Calculated properties

[DFT (r2SCAN)] BaRh(BO3)2 (R-3): EFG tensor eigenvalue V_zz for B = 2.71 ×10²¹ V/m², asymmetry parameter of the electric field gradient at B = 0.14, B NQCC (absolute value) = 2.66 MHz, highest B NQR frequency = 1.33 MHz, EFG tensor eigenvalue V_zz for O = 9.38 ×10²¹ V/m², asymmetry parameter of the electric field gradient at O = 0.79
[DFT (r2SCAN)] Li2V2O3(PO4)2 (P21212): EFG tensor eigenvalue V_zz for Li = -0.23 ×10²¹ V/m², asymmetry parameter of the electric field gradient at Li = 0.05, Li NQCC (absolute value) = 0.221 MHz, highest Li NQR frequency = 0.110 MHz, EFG tensor eigenvalue V_zz for V = -3.18 ×10²¹ V/m², asymmetry parameter of the electric field gradient at V = 0.79
[DFT (r2SCAN)] Ca2RhPd3Sn4 (P-4m2): EFG tensor eigenvalue V_zz for Ca = 0.69 ×10²¹ V/m², asymmetry parameter of the electric field gradient at Ca = 0.32, Ca NQCC (absolute value) = 0.683 MHz, highest Ca NQR frequency = 0.145 MHz, EFG tensor eigenvalue V_zz for Rh = -1.89 ×10²¹ V/m², asymmetry parameter of the electric field gradient at Rh = 0.00
[r²SCAN+rVV10] La3MgO (Pm-3m): EFG tensor eigenvalue V_zz for La = -13.3 ×10²¹ V/m², asymmetry parameter of the electric field gradient at La = 0.00, La NQCC (absolute value) = 66.1 MHz, highest La NQR frequency = 14.2 MHz, EFG tensor eigenvalue V_zz for Mg = 0.00 ×10²¹ V/m², EFG tensor eigenvalue V_zz for O = 0.00 ×10²¹ V/m²
[DFT (r2SCAN)] RbPd2S3 (R-3m): EFG tensor eigenvalue V_zz for Rb = -3.90 ×10²¹ V/m², asymmetry parameter of the electric field gradient at Rb = 0.00, Rb NQCC (absolute value) = 12.6 MHz, highest Rb NQR frequency = 6.29 MHz, EFG tensor eigenvalue V_zz for S = -4.18 ×10²¹ V/m², asymmetry parameter of the electric field gradient at S = 0.62
[DFT (r2SCAN)] Sr4MnN4 (P-1): EFG tensor eigenvalue V_zz for Mn = -1.13 ×10²¹ V/m², asymmetry parameter of the electric field gradient at Mn = 0.83, Mn NQCC (absolute value) = 9.00 MHz, highest Mn NQR frequency = 2.45 MHz
[DFT (r2SCAN)] NiIr3Ga4 (I4/mmm): EFG tensor eigenvalue V_zz for Ni = -0.96 ×10²¹ V/m², asymmetry parameter of the electric field gradient at Ni = 0.00, Ni NQCC (absolute value) = 3.76 MHz, highest Ni NQR frequency = 1.88 MHz, EFG tensor eigenvalue V_zz for Ga = -2.43 ×10²¹ V/m², asymmetry parameter of the electric field gradient at Ga = 0.81
[DFT (r2SCAN)] TmCoC2 (Amm2): EFG tensor eigenvalue V_zz for Co = 8.30 ×10²¹ V/m², asymmetry parameter of the electric field gradient at Co = 0.21, Co NQCC (absolute value) = 84.3 MHz, highest Co NQR frequency = 18.0 MHz, EFG tensor eigenvalue V_zz for C = -2.63 ×10²¹ V/m², asymmetry parameter of the electric field gradient at C = 0.93
[DFT (r2SCAN)] ZrTiSbP (P63mc): EFG tensor eigenvalue V_zz for Zr = -1.09 ×10²¹ V/m², asymmetry parameter of the electric field gradient at Zr = 0.00, Zr NQCC (absolute value) = 4.62 MHz, highest Zr NQR frequency = 1.39 MHz, EFG tensor eigenvalue V_zz for Ti = -1.22 ×10²¹ V/m², asymmetry parameter of the electric field gradient at Ti = 0.00
[DFT (r2SCAN)] inverse spinel MgGa2O4 (Imma): EFG tensor eigenvalue V_zz for Mg = 0.52 ×10²¹ V/m², asymmetry parameter of the electric field gradient at Mg = 0.80, Mg NQCC (absolute value) = 2.50 MHz, highest Mg NQR frequency = 0.683 MHz
[r²SCAN+rVV10] Tl2Zr(BO3)2 (R-3m): EFG tensor eigenvalue V_zz for B = 2.68 ×10²¹ V/m², asymmetry parameter of the electric field gradient at B = 0.00, B NQCC (absolute value) = 2.63 MHz, highest B NQR frequency = 1.31 MHz, EFG tensor eigenvalue V_zz for O = -5.28 ×10²¹ V/m², asymmetry parameter of the electric field gradient at O = 0.93
[DFT (r2SCAN)] TiPtGa (P63/mmc): EFG tensor eigenvalue V_zz for Ti = -3.83 ×10²¹ V/m², asymmetry parameter of the electric field gradient at Ti = 0.00, Ti NQCC (absolute value) = 22.9 MHz, highest Ti NQR frequency = 4.90 MHz, EFG tensor eigenvalue V_zz for Ga = 10.1 ×10²¹ V/m², asymmetry parameter of the electric field gradient at Ga = 0.00
[DFT (r2SCAN)] MnNi9Sb2 (P4/mmm): EFG tensor eigenvalue V_zz for Mn = 0.73 ×10²¹ V/m², asymmetry parameter of the electric field gradient at Mn = 0.00, Mn NQCC (absolute value) = 5.79 MHz, highest Mn NQR frequency = 1.74 MHz, EFG tensor eigenvalue V_zz for Sb = 2.50 ×10²¹ V/m², asymmetry parameter of the electric field gradient at Sb = 0.00
[DFT (r2SCAN)] CoUS3 (Pnma): EFG tensor eigenvalue V_zz for Co = -2.86 ×10²¹ V/m², asymmetry parameter of the electric field gradient at Co = 0.48, Co NQCC (absolute value) = 29.0 MHz, highest Co NQR frequency = 6.07 MHz
[r²SCAN+rVV10] (C4H4N2)(C6H2O2F4) (P-1): EFG tensor eigenvalue V_zz for O = 15.9 ×10²¹ V/m², asymmetry parameter of the electric field gradient at O = 0.57, O NQCC (absolute value) = 9.82 MHz, highest O NQR frequency = 2.79 MHz, EFG tensor eigenvalue V_zz for N = -9.17 ×10²¹ V/m², asymmetry parameter of the electric field gradient at N = 0.46
[DFT (r2SCAN)] Y6Rh5Ag (Immm): EFG tensor eigenvalue V_zz for Ag = -0.61 ×10²¹ V/m², asymmetry parameter of the electric field gradient at Ag = 0.19